First-principles data

## ZrNSe (P-3m1)
r²SCAN+rVV10 results
magnetic moment: 0.00 μB per formula unit